DFT results

crystal	space group	functional	T_N [K]	MFA critical temperature T_c [K]	paramagnetic Curie–Weiss temperature [K]	total magnon bandwidth W_mag [meV]	maximum magnon velocity [km s⁻¹]	lowest magnon velocity [km s⁻¹]
BaAg3F6 (barium silver fluoride)	Cmmm, orthorhombic	r2SCAN	15	20	-0.66	16	5.7	2.8